Calculated properties

RbLi2BiI6 (space group R-3, rhombohedral) | r²SCAN+rVV10 | Vzz at the Rb nucleus -2.56 ×10²¹ V/m² | η of the EFG at Rb 0.00 | size of the Rb NMR quadrupolar coupling CQ 8.25 MHz | Rb NQR frequency ν_NQR (highest line) 4.12 MHz | Vzz at the Li nucleus 0.00 ×10²¹ V/m² | Vzz at the Bi nucleus -0.96 ×10²¹ V/m²
CrAlF6 (space group R-3) | r2SCAN meta-GGA | lattice parameter along the a axis 4.909 Å | lattice parameter c 12.88 Å
Au2TlP (space group I-42d, tetragonal) | r²SCAN+rVV10 | calculated band gap 0.40 eV
(110)-oriented SnSiO4 surface (space group Cmcm, orthorhombic) | DFT (PBEsol) | surface energy γ 1.09 J/m^2